YAM (Y₄Al₂O₉) in P2₁/c, (201̄) surface, terminated by Y₄Al₂O₉ over Y₄Al₂O₉ | r2SCAN meta-GGA | computed surface band gap: 3.71 eV
lanthanum indium tungsten oxide LaInWO₆ in P3̄1c, (101̄2) surface, terminated by O over 2 O | r2SCAN meta-GGA | computed surface band gap: 2.76 eV
(111) Ba₂AlSbO₆ surface in Fm3̄m, terminated by a half-occupied layer of Al over BaO₃ | r2SCAN meta-GGA | computed surface band gap: 1.80 eV
C6H10Cu2N20 in P21/c, (010) surface, ending in H over NH2 | r2SCAN+rVV10 | computed surface band gap: 0.88 eV